At the r2SCAN level, nowackiite (Cu$_6$Zn$_3$As$_4$S$_{12}$) shows an As rms vibrational amplitude per axis at 0 K of 4.4 pm and an As rms vibrational amplitude per axis at 300 K of 9.9 pm.
At the r2SCAN level, K2Ca(CO3)2 [R-3m] shows a Ca rms vibrational amplitude per axis at 0 K of 4.8 pm and a Ca rms vibrational amplitude per axis at 300 K of 9.2 pm.
According to r2SCAN, AgCd$_2$InS$_4$ [I$\bar{4}$2m] has an In rms vibrational amplitude per axis at 0 K of 4.3 pm and an In rms vibrational amplitude per axis at 300 K of 11.9 pm.